First-principles data

According to rev-vdW-DF2, antimony oxychloride in P4/nmm has a unit-cell volume of 106.9 Å³ and a number of atoms in the cell of 6.
According to BLYP, zircon-type thulium phosphate has a unit-cell volume of 291.1 Å³ and a number of atoms in the cell of 24.